compound	space group	system	method	remark	result	measured
RaUAs2	R-3m	-	r2SCAN+rVV10	-	ΔH$_f$ -1.15 eV per atom	-
melt-quenched amorphous 53.2Al2O3–38.7SiO2–8.1Y2O3 (mol%)	-	-	r2SCAN with HSE06's shift	a learned potential made the glass	calculated Tauc optical gap 6.102 eV; refractive index at a wavelength of 633 nm 1.654	-
Ce4Os3	C2/m	-	r2SCAN	-	ΔH$_f$ -0.23 eV per atom	-
KSbO3	R-3	-	r2SCAN+rVV10	-	shear modulus G 38 GPa; E-modulus 99 GPa	-
scheelite-type BaWO4	I41/a	-	optB88-vdW	-	c$_{33}$ 85.6 GPa; c$_{44}$ 28.7 GPa; c$_{66}$ 36.8 GPa	-
cupric sulfate	P$\bar{1}$	-	r2SCAN+U	-	sulfur electric field gradient (V$_{zz}$) -0.66 ×10²¹ V/m²; EFG asymmetry parameter η at the S site 0.56; S quadrupolar coupling constant C$_Q$ (absolute value) 1.11 MHz; highest ν$_{NQR}$(S) 0.583 MHz	-
copper zinc tin selenide	I$\bar{4}$2m	-	r2SCAN + SOC	The undoped crystal's own electrons and holes change the coefficient by 10 μV/K or more up to 10¹⁹ per cm³ at 300 K, up to 10²⁰ at 600 K and up to 10²⁰ at 900 K, and the second set's often at heavier doping and lower temperature too. Those values, of which some even have their sign reversed, hang on the gap, and on giving electrons and holes the same relaxation time. r2SCAN usually makes a gap too narrow. HSE06 gives these bands a gap of 0.57 eV	intrinsic Seebeck coefficient at 300 K -63 μV/K; intrinsic Seebeck coefficient at 600 K -68 μV/K; intrinsic Seebeck coefficient at 900 K -58 μV/K	-
amorphous Zn69Hf26Si5 oxide	-	-	r2SCAN+rVV10	a learned potential made the glass	c$_v$ (harmonic, 100 K) 0.186 J/(g K); c$_v$ (harmonic, 150 K) 0.263 J/(g K); c$_v$ (harmonic, 200 K) 0.321 J/(g K); c$_v$ (harmonic, 250 K) 0.364 J/(g K); c$_v$ (harmonic, 300 K) 0.395 J/(g K); c$_v$ (harmonic, 400 K) 0.434 J/(g K)	-
lanthanum lutetium oxide	R$\bar{3}$	-	r2SCAN	-	V/N 15.5 Å³ per atom	-
tin(II) oxide	Pmn2$_1$	-	r2SCAN+rVV10 and r2SCAN	signs depend on the cell's orientation	piezoelectric stress constant (e$_{15}$) -0.06 C/m²; piezoelectric stress constant (e$_{24}$) 0.25 C/m²; piezoelectric stress constant (e$_{31}$) -0.30 C/m²; piezoelectric stress constant (e$_{32}$) 0.17 C/m²; piezoelectric stress constant (e$_{33}$) -0.73 C/m²	-
cubic La2O3	Ia-3	(110) surface, ending in LaO2 over O, from the bulk band edges	HSE06	-	surface EA 0.19 eV	La2O3 (P-3m1): surface electron affinity 1.9 eV
Ga$_4$Al$_3$	C2/m	-	r2SCAN	-	Re ε$_r$ at 633 nm wavelength -55; ε″(633 nm) 26	-
LaPtAl	Pnma	-	r2SCAN	-	lanthanum electric field gradient (V$_{zz}$) 10.9 ×10²¹ V/m²; EFG asymmetry parameter η at the La site 0.11; La quadrupolar coupling constant C$_Q$ (absolute value) 54.4 MHz; highest ν$_{NQR}$(La) 11.6 MHz; aluminum electric field gradient (V$_{zz}$) -1.16 ×10²¹ V/m²; EFG asymmetry parameter η at the Al site 0.61	-
crystalline Tc3Ru on amorphous ZrO2 with 7 O/nm² between them	-	-	r2SCAN	a learned potential made the glass	workfunction of the detached gate metal 5.940 eV; work of adhesion W$_{ad}$ for rigid separation 2.137 J/m^2	-
NdTa$_2$N$_4$	Pnma	point defect v$_{\mathrm{N}}^{0}$	r2SCAN	4f moments left out	vacancy-induced change in total magnetic moment 0.00 Bohr magnetons	-
FeTa$_2$Se$_4$	C2/m	-	r2SCAN	-	ΔH$_f$ -0.73 eV per atom	-
Cr$_2$Te$_2$IBr	Pmm2	-	r2SCAN+rVV10	-	total magnetic moment per atom 1.02 μ_B/atom	-
BiIn3S4	Cc	electrons	r2SCAN + SOC	The undoped crystal's own electrons and holes change the coefficient by 10 μV/K or more up to 10¹⁸ per cm³ at 900 K, and the second set's often at heavier doping and lower temperature too. Those values hang on the gap, and on giving electrons and holes the same relaxation time. r2SCAN usually makes a gap too narrow. HSE06 gives these bands a gap of 1.05 eV	Seebeck coefficient (1e+18 cm⁻³ doping, 300 K) -338 μV/K; Seebeck coefficient (1e+19 cm⁻³ doping, 300 K) -155 μV/K; Seebeck coefficient (1e+20 cm⁻³ doping, 300 K) -44 μV/K	-
GeVO$_4$(100) surface	Cmmm	outermost layer O, subsurface GeVO$_2$	r2SCAN+U	-	height of occupied surface states above the valence-band maximum (VBM) 0.52 eV; onset of empty surface states below the bulk CB edge 0.18 eV; directionally averaged tensile surface stress 0.9 N/m	-
La2InTe	Cmcm	-	r2SCAN+rVV10	-	electronic density of states N(E$_F$) with SO coupling 0.60 per eV per atom	-
ErNi4P2(201) surface	P4_2/mnm	no spin	r2SCAN	-	work function Φ 4.19 eV	-
La$_2$YMgFe	P4/mmm	-	r2SCAN	metallic, and in good metals electrons carry most of the heat	K/μ 2.22; longitudinal sound velocity 3.61 km/s; v$_t$ 1.92 km/s; average acoustic velocity 2.14 km/s; θ$_D$ 206 K; glass limit of κ$_{lat}$ 0.43 W m-1 K-1	-
SrPt$_4$P$_6$	C2/c	-	r2SCAN + SOC	The undoped crystal's own electrons and holes change the coefficient by 10 μV/K or more up to 10¹⁸ per cm³ at 600 K and up to 10¹⁹ at 900 K, and the second set's often at heavier doping and lower temperature too. Those values, of which some even have their sign reversed, hang on the gap, and on giving electrons and holes the same relaxation time. r2SCAN usually makes a gap too narrow. HSE06 gives these bands a gap of 0.84 eV	undoped σ/τ along the least conducting axis at 300 K 4e-05 ×10¹⁸ per Ω m s; undoped σ/τ along the least conducting axis at 600 K 0.029 ×10¹⁸ per Ω m s; undoped σ/τ along the least conducting axis at 900 K 0.34 ×10¹⁸ per Ω m s	-
HgI$_2$Cl	P1	-	r2SCAN+rVV10	-	hole eff. mass (19° from [1$\bar{1}$0]) 1.5 m₀; hole eff. mass (9° from [101]) 2.0 m₀; hole eff. mass (21° from [11$\bar{1}$]) 15 m₀	-